r²SCAN+rVV10 gives AgTe2 [Pnnm] an E above hull of 12 meV/atom, an energy of cohesion of 2.75 eV atom⁻¹, a Fermi-level density of states of 0.47 per eV per atom, an unenhanced Sommerfeld coefficient γ of 3.33 mJ/(mol K²), a calculated density of 6.99 g/cm3 and a DFT+SOC formation energy of -0.028 eV atom⁻¹. r2SCAN predicts that Cs3Ag2AcF9 (cesium silver actinium fluoride) [P-3m1] has an E above hull of 72 meV/atom, an energy of cohesion of 4.06 eV atom⁻¹, a Fermi-level density of states of 0.22 per eV per atom, an unenhanced Sommerfeld coefficient γ of 7.8 mJ/(mol K²), a calculated density of 5.49 g/cm3 and a DFT+SOC formation energy of -2.781 eV atom⁻¹. r2SCAN predicts that Hf4ZnC2As [P-6m2] has an E above hull of 99 meV/atom, an energy of cohesion of 6.46 eV atom⁻¹, a Fermi-level density of states of 0.52 per eV per atom, an unenhanced Sommerfeld coefficient γ of 9.76 mJ/(mol K²), a calculated density of 11.36 g/cm3 and a DFT+SOC formation energy of -0.837 eV atom⁻¹. r2SCAN predicts that TiTa2Si [Cmcm] has an E above hull of 98 meV/atom, an energy of cohesion of 6.73 eV atom⁻¹, a Fermi-level density of states of 0.57 per eV per atom, an unenhanced Sommerfeld coefficient γ of 5.40 mJ/(mol K²), a calculated density of 10.8 g/cm3 and a DFT+SOC formation energy of -0.422 eV atom⁻¹. r2SCAN gives La2Ni4InP3 [P-4m2] an E above hull of 116 meV/atom, an energy of cohesion of 4.78 eV atom⁻¹, a Fermi-level density of states of 0.47 per eV per atom, an unenhanced Sommerfeld coefficient γ of 11.1 mJ/(mol K²) and a calculated density of 7.28 g/cm3. r2SCAN predicts that Y7S8 (yttrium sulfide) [Fm-3m] has an E above hull of 0.0 meV/atom, an energy of cohesion of 5.84 eV atom⁻¹, a Fermi-level density of states of 0.32 per eV per atom, an unenhanced Sommerfeld coefficient γ of 11.2 mJ/(mol K²) and a calculated density of 4.35 g/cm3. r2SCAN predicts that CaSi2 [P63mc] has an E above hull of 0.0 meV/atom, an energy of cohesion of 4.23 eV atom⁻¹, a Fermi-level density of states of 0.12 per eV per atom, an unenhanced Sommerfeld coefficient γ of 0.84 mJ/(mol K²) and a calculated density of 2.43 g/cm3. Experimentally, CaSi2 (C12, R-3m) has a density of 2.5 g/cm³. r2SCAN predicts that Heusler ErPd2In has an E above hull of 0.0 meV/atom, a Fermi-level density of states of 0.46 per eV per atom, an unenhanced Sommerfeld coefficient γ of 4.32 mJ/(mol K²) and a calculated density of 10.95 g/cm3. r2SCAN predicts that Mg3Pt2Si2 [Pbcm] has an E above hull of 0.0 meV/atom, an energy of cohesion of 4.41 eV atom⁻¹, a Fermi-level density of states of 0.25 per eV per atom, an unenhanced Sommerfeld coefficient γ of 4.06 mJ/(mol K²), a calculated density of 7.07 g/cm3 and a DFT+SOC formation energy of -0.707 eV atom⁻¹. r2SCAN predicts that HfZr2Ga [P4/mmm] has an E above hull of 83 meV/atom, an energy of cohesion of 5.46 eV atom⁻¹, a Fermi-level density of states of 0.70 per eV per atom, an unenhanced Sommerfeld coefficient γ of 6.56 mJ/(mol K²), a calculated density of 8.82 g/cm3 and a DFT+SOC formation energy of -0.314 eV atom⁻¹. r2SCAN gives MoNiRu intermetallic [P2_1/m] an E above hull of 22 meV/atom, an energy of cohesion of 5.55 eV atom⁻¹, a Fermi-level density of states of 0.77 per eV per atom, an unenhanced Sommerfeld coefficient γ of 5.43 mJ/(mol K²) and a calculated density of 10.74 g/cm3. r2SCAN predicts that Mg6Pd2Au intermetallic [P-3m1] has an E above hull of 57 meV/atom, an energy of cohesion of 2.90 eV atom⁻¹, a Fermi-level density of states of 0.33 per eV per atom, an unenhanced Sommerfeld coefficient γ of 6.93 mJ/(mol K²), a calculated density of 5.69 g/cm3 and a DFT+SOC formation energy of -0.473 eV atom⁻¹. r2SCAN gives YRh8P2 [C2/m] an E above hull of 65 meV/atom, an energy of cohesion of 5.59 eV atom⁻¹, a Fermi-level density of states of 0.67 per eV per atom, an unenhanced Sommerfeld coefficient γ of 17.5 mJ/(mol K²) and a calculated density of 9.96 g/cm3. r2SCAN gives Y4PtTeS2 [P2/m] an E above hull of 83 meV/atom, an energy of cohesion of 5.59 eV atom⁻¹, a Fermi-level density of states of 0.61 per eV per atom, an unenhanced Sommerfeld coefficient γ of 11.52 mJ/(mol K²), a calculated density of 6.38 g/cm3 and a DFT+SOC formation energy of -1.787 eV atom⁻¹. r2SCAN gives Ag2RhGa intermetallic [P4/mmm] an E above hull of 231 meV/atom, an energy of cohesion of 3.64 eV atom⁻¹, a Fermi-level density of states of 0.21 per eV per atom, an unenhanced Sommerfeld coefficient γ of 2.00 mJ/(mol K²) and a calculated density of 10.38 g/cm3. r2SCAN gives Au4InSn2Sb (gold indium tin antimonide) [I4/mmm] an E above hull of 45 meV/atom, an energy of cohesion of 3.25 eV atom⁻¹, a Fermi-level density of states of 0.39 per eV per atom, an unenhanced Sommerfeld coefficient γ of 7.36 mJ/(mol K²), a calculated density of 11.38 g/cm3 and a DFT+SOC formation energy of -0.103 eV atom⁻¹. r²SCAN+rVV10 gives CoN2Se2 [C2/m] an E above hull of 89 meV/atom, an energy of cohesion of 4.14 eV atom⁻¹, a Fermi-level density of states of 0.40 per eV per atom, an unenhanced Sommerfeld coefficient γ of 4.75 mJ/(mol K²) and a calculated density of 4.28 g/cm3. r2SCAN gives MnAl [Pmma] an E above hull of 32 meV/atom, an energy of cohesion of 3.70 eV atom⁻¹, a Fermi-level density of states of 0.47 per eV per atom, an unenhanced Sommerfeld coefficient γ of 2.20 mJ/(mol K²) and a calculated density of 4.84 g/cm3. In the lab, MnAl (τ (L1_0), P4/mmm) shows a density of 5.2 g/cm³. r2SCAN predicts that Hf4Fe5Al [P4/mmm] has an E above hull of 153 meV/atom, an energy of cohesion of 5.38 eV atom⁻¹, a Fermi-level density of states of 0.29 per eV per atom, an unenhanced Sommerfeld coefficient γ of 6.8 mJ/(mol K²), a calculated density of 11.26 g/cm3 and a DFT+SOC formation energy of -0.153 eV atom⁻¹. r2SCAN gives Eu2ZnCoO2S2 [P3m1] an E above hull of 16 meV/atom, an energy of cohesion of 4.77 eV atom⁻¹, a Fermi-level density of states of 0.41 per eV per atom, an unenhanced Sommerfeld coefficient γ of 7.76 mJ/(mol K²) and a calculated density of 6.13 g/cm3. r2SCAN predicts that Mn2NiZnN [P4/mmm] has an E above hull of 90 meV/atom, an energy of cohesion of 3.80 eV atom⁻¹, a Fermi-level density of states of 0.45 per eV per atom, an unenhanced Sommerfeld coefficient γ of 5.25 mJ/(mol K²) and a calculated density of 7.10 g/cm3. r²SCAN+rVV10 gives Ti2TaSe6 (titanium tantalum selenide) [P-31m] an E above hull of 0.0 meV/atom, an energy of cohesion of 5.00 eV atom⁻¹, a Fermi-level density of states of 0.41 per eV per atom, an unenhanced Sommerfeld coefficient γ of 8.73 mJ/(mol K²), a calculated density of 6.26 g/cm3 and a DFT+SOC formation energy of -1.183 eV atom⁻¹. r2SCAN predicts that Ra3Re2O9 (radium rhenium oxide) [R-3m] has an E above hull of 0.0 meV/atom, an energy of cohesion of 5.64 eV atom⁻¹, a Fermi-level density of states of 0.22 per eV per atom, an unenhanced Sommerfeld coefficient γ of 7.4 mJ/(mol K²), a calculated density of 9.55 g/cm3 and a DFT+SOC formation energy of -2.418 eV atom⁻¹. r2SCAN predicts that Sc3Ir2Si4 (scandium iridium silicide) [C2/m] has an E above hull of 47 meV/atom, an energy of cohesion of 5.99 eV atom⁻¹, a Fermi-level density of states of 0.46 per eV per atom, an unenhanced Sommerfeld coefficient γ of 9.90 mJ/(mol K²), a calculated density of 7.07 g/cm3 and a DFT+SOC formation energy of -0.978 eV atom⁻¹. r2SCAN predicts that Ac3Ga6O14 (actinium gallium oxide) [P321] has an E above hull of 41 meV/atom, an energy of cohesion of 5.50 eV atom⁻¹, a Fermi-level density of states of 0.44 per eV per atom, an unenhanced Sommerfeld coefficient γ of 24.2 mJ/(mol K²), a calculated density of 6.96 g/cm3 and a DFT+SOC formation energy of -2.570 eV atom⁻¹. r2SCAN gives Y4Rh3Au intermetallic [P4/mmm] an E above hull of 33 meV/atom, an energy of cohesion of 5.39 eV atom⁻¹, a Fermi-level density of states of 0.59 per eV per atom, an unenhanced Sommerfeld coefficient γ of 11.04 mJ/(mol K²), a calculated density of 8.63 g/cm3 and a DFT+SOC formation energy of -0.868 eV atom⁻¹. r2SCAN predicts that SrPd2In3 intermetallic [C2/m] has an E above hull of 37 meV/atom, an energy of cohesion of 3.49 eV atom⁻¹, a Fermi-level density of states of 0.41 per eV per atom, an unenhanced Sommerfeld coefficient γ of 5.76 mJ/(mol K²) and a calculated density of 7.67 g/cm3. r2SCAN predicts that Cu2Sb3 (copper antimonide) [R-3c] has an E above hull of 108 meV/atom, an energy of cohesion of 2.98 eV atom⁻¹, a Fermi-level density of states of 0.37 per eV per atom, an unenhanced Sommerfeld coefficient γ of 4.30 mJ/(mol K²), a calculated density of 7.58 g/cm3 and a DFT+SOC formation energy of 0.110 eV atom⁻¹. r2SCAN predicts that Sc3Pd2Al7 [R-3m] has an E above hull of 25 meV/atom, an energy of cohesion of 4.46 eV atom⁻¹, a Fermi-level density of states of 0.47 per eV per atom, an unenhanced Sommerfeld coefficient γ of 13.2 mJ/(mol K²) and a calculated density of 4.30 g/cm3. r²SCAN+rVV10 gives Cr2SbTe6 [P-31m] an E above hull of 23 meV/atom, an energy of cohesion of 3.08 eV atom⁻¹, a Fermi-level density of states of 0.38 per eV per atom, an unenhanced Sommerfeld coefficient γ of 8.01 mJ/(mol K²), a calculated density of 6.61 g/cm3 and a DFT+SOC formation energy of -0.269 eV atom⁻¹. r2SCAN gives La3Sn5 intermetallic [Cmcm] an E above hull of 7 meV/atom, an energy of cohesion of 4.31 eV atom⁻¹, a Fermi-level density of states of 0.70 per eV per atom, an unenhanced Sommerfeld coefficient γ of 13.12 mJ/(mol K²), a calculated density of 7.13 g/cm3 and a DFT+SOC formation energy of -0.796 eV atom⁻¹. r2SCAN gives Ni8Al2As (nickel aluminum arsenide) [Immm] an E above hull of 92 meV/atom, an energy of cohesion of 4.60 eV atom⁻¹, a Fermi-level density of states of 0.57 per eV per atom, an unenhanced Sommerfeld coefficient γ of 14.7 mJ/(mol K²) and a calculated density of 7.80 g/cm3.